First-principles data

compound & symmetry & system & functional & result \\
\hline
monoclinic SeOF$_2$ (seleninyl difluoride) & P2$_1$/m & - & DD-r²SCANH & calculated lowest direct band-gap energy E$_{dir}$ 8.185 eV \\
KScS2 & C2 & - & vdW-DF & calculated lowest direct band-gap energy E$_{dir}$ 2.659 eV \\
tetragonal RbNaMg$_2$P$_2$ & P4mm & - & HSE06 & calculated lowest direct band-gap energy E$_{dir}$ 2.069 eV \\
CuPt-ordered GaAlAs$_2$ & R3m & P = 2 GPa & LDA & calculated lowest direct band-gap energy E$_{dir}$ 0.978 eV \\
tetragonal Sr$_2$Ca$_2$Bi$_2$Se & I4/mmm & - & ωB97X & calculated lowest direct band-gap energy E$_{dir}$ 4.284 eV; median optical transition energy 6.869 eV \\